formula & symmetry & theory & result \\
\hline
Cu$_{3}$Fe$_{4}$(PO$_{4}$)$_{6}$ & P$\bar{1}$, No. 2 & r²SCAN+U & stiffness matrix element C$_{45}$ -1.2 GPa; stiffness matrix element C$_{46}$ 0.8 GPa; stiffness matrix element C$_{56}$ 8.8 GPa \\
monoclinic RbH2PO4 & P21/c & r2SCAN & stiffness matrix element C$_{11}$ 34.8 GPa; stiffness matrix element C$_{12}$ 15.5 GPa; stiffness matrix element C$_{13}$ 19.0 GPa; stiffness matrix element C$_{22}$ 33.5 GPa; stiffness matrix element C$_{23}$ 23.8 GPa; stiffness matrix element C$_{33}$ 68.3 GPa \\
Sr$_{5}$Rh$_{2}$Bi & I4/mcm, No. 140 & r2SCAN & stiffness matrix element C$_{11}$ 54.4 GPa; stiffness matrix element C$_{12}$ 30.0 GPa; stiffness matrix element C$_{13}$ 20.3 GPa; stiffness matrix element C$_{33}$ 41.1 GPa; stiffness matrix element C$_{44}$ 21.3 GPa; stiffness matrix element C$_{66}$ 22.2 GPa \\
Sc$_{2}$FeSi$_{2}$ & C2/m, No. 12 & r2SCAN & stiffness matrix element C$_{11}$ 203 GPa; stiffness matrix element C$_{12}$ 68.4 GPa; stiffness matrix element C$_{13}$ 47.7 GPa; stiffness matrix element C$_{22}$ 215 GPa; stiffness matrix element C$_{23}$ 61.9 GPa; stiffness matrix element C$_{33}$ 220 GPa \\
MgBe$_{2}$Se$_{3}$ & Cc, No. 9 & r2SCAN & stiffness matrix element C$_{46}$ -10.7 GPa \\
Rb7NaZn2O6 & P-1 & r2SCAN & stiffness matrix element C$_{24}$ -1.0 GPa; stiffness matrix element C$_{25}$ -1.2 GPa; stiffness matrix element C$_{26}$ -5.5 GPa; stiffness matrix element C$_{34}$ 0.6 GPa; stiffness matrix element C$_{35}$ 2.8 GPa; stiffness matrix element C$_{36}$ -4.0 GPa \\
BaCaSn$_{2}$O$_{6}$ & Pmn2$_{1}$, No. 31 & r2SCAN & stiffness matrix element C$_{44}$ 76.1 GPa; stiffness matrix element C$_{55}$ 86.7 GPa; stiffness matrix element C$_{66}$ 89.9 GPa \\
KAsClF$_{3}$ & P$\bar{1}$, No. 2 & r2SCAN & stiffness matrix element C$_{44}$ 8.7 GPa; stiffness matrix element C$_{55}$ 8.1 GPa; stiffness matrix element C$_{66}$ 9.9 GPa; stiffness matrix element C$_{14}$ 0.0 GPa; stiffness matrix element C$_{15}$ -5.1 GPa; stiffness matrix element C$_{16}$ -1.2 GPa \\
C$_{12}$H$_{34}$Gd$_{2}$N$_{2}$O$_{26}$P$_{4}$ & P$\bar{1}$, No. 2 & r²SCAN+rVV10 & stiffness matrix element C$_{11}$ 50.3 GPa; stiffness matrix element C$_{12}$ 22.0 GPa; stiffness matrix element C$_{13}$ 25.7 GPa; stiffness matrix element C$_{22}$ 63.1 GPa; stiffness matrix element C$_{23}$ 18.3 GPa; stiffness matrix element C$_{33}$ 47.9 GPa \\
TiBr3 & P-1 & r²SCAN+U+rVV10 & stiffness matrix element C$_{44}$ 6.5 GPa; stiffness matrix element C$_{55}$ 5.8 GPa; stiffness matrix element C$_{66}$ 17.4 GPa; stiffness matrix element C$_{14}$ 0.0 GPa; stiffness matrix element C$_{15}$ -1.5 GPa; stiffness matrix element C$_{16}$ 0.0 GPa \\
MnRh$_{4}$Zn$_{3}$ & Pmmm, No. 47 & r2SCAN & stiffness matrix element C$_{44}$ 52.7 GPa; stiffness matrix element C$_{55}$ 117 GPa; stiffness matrix element C$_{66}$ 117 GPa \\
CsSnI3 & P4/mbm & r²SCAN+rVV10 & stiffness matrix element C$_{11}$ 25.8 GPa; stiffness matrix element C$_{12}$ 15.6 GPa; stiffness matrix element C$_{13}$ 11.8 GPa; stiffness matrix element C$_{33}$ 43.2 GPa; stiffness matrix element C$_{44}$ 5.9 GPa; stiffness matrix element C$_{66}$ 16.2 GPa \\